Sn2SSe [Pmc21], 2D form, 1 layer / rev-vdW-DF2 / cleavage energy E_cl 0.50 J m⁻²
germanium phosphide [C2/m], 2D form, 2 layers / SevenNet-l3i5+D3(BJ) (machine-learned potential) / cleavage energy E_cl 0.54 J m⁻²
TaSTe [R3m], 2D form, 2 layers / rVV10 / cleavage energy E_cl 0.48 J m⁻²
indium gallium selenide (InGaSe2) [P63mc], 2D form, 2 layers / PET-MAD-S 1.6+D3(BJ) (machine-learned potential) / cleavage energy E_cl 0.31 J m⁻²
4H-tin(IV) sulfide [P63mc], 2D form, 3 layers / CHGNet 0.3.0+D3(BJ) (machine-learned potential) / cleavage energy E_cl 0.37 J m⁻²
ZrHfS2Te2 [Pm], 2D form, 1 layer / PBE+D3(BJ) / cleavage energy E_cl 0.44 J m⁻²
In2TeSe [P3m1], 2D form, 2 layers / r2SCAN+D3(BJ) / cleavage energy E_cl 0.25 J m⁻²
Sb2SeTe2 [R3m], 2D form, 3 layers / PET-OMat-S+D3(BJ) (machine-learned potential) / cleavage energy E_cl 0.42 J m⁻²
3R-molybdenum diselenide, 2D form, 3 layers / PBE+D3(BJ) / cleavage energy E_cl 0.57 J m⁻²
In5GaSe6 [Cm], sheet, 2 layers / r2SCAN+D3(BJ) / cleavage energy E_cl 0.26 J m⁻²
titanium(III) oxychloride [Pmmn], 2D form, 2 layers / rev-vdW-DF2 / cleavage energy E_cl 0.22 J m⁻²
MoSTe [Cm], sheet, 2 layers / PBE+D3(BJ) / cleavage energy E_cl 0.54 J m⁻²
Pt2Se3Te [P3m1], 2D form, 1 layer / PBE+D3(BJ) / cleavage energy E_cl 0.81 J m⁻²
CuScAsCl [R3m], sheet, 2 layers / LDA (remark: doubtful) / cleavage energy E_cl 0.22 J m⁻²
NbSe2 [P63/mmc], sheet, 4 layers / PBE+D3(BJ) / cleavage energy E_cl 0.60 J m⁻²
SnGeSSe [Pm], 2D form, 1 layer / rVV10 / cleavage energy E_cl 0.46 J m⁻²
Ga3In3Se2Te4 [Cm], 2D form, 1 layer / PET-OMat-S+D3(BJ) (machine-learned potential) / cleavage energy E_cl 0.28 J m⁻²
SnZrSSe3 [Cm], 2D form, 2 layers / PBE+D3(BJ) / cleavage energy E_cl 0.38 J m⁻²
δ-gallium(II) selenide, 2D form, 1 layer / LDA / cleavage energy E_cl 0.15 J m⁻²
SnGeSb4Se8 [Cm], 2D form, 2 layers / PET-OMat-S+D3(BJ) (machine-learned potential) / cleavage energy E_cl 0.44 J m⁻²
molybdenum rhenium sulfide (MoReS4) [C2/m], 2D form, 2 layers / PBE+D3(BJ) / cleavage energy E_cl 0.59 J m⁻²
Sn3ZnO4 [Amm2], sheet, 1 layer / MACE-MPA-0+D3(BJ) (machine-learned potential) / cleavage energy E_cl 0.46 J m⁻²
2H-TaS2 [P63/mmc], sheet, 5 layers / PBE+D3(BJ) / cleavage energy E_cl 0.56 J m⁻²
GaInSSe [R3m], 2D form, 2 layers / PBE+D3(BJ) / cleavage energy E_cl 0.30 J m⁻²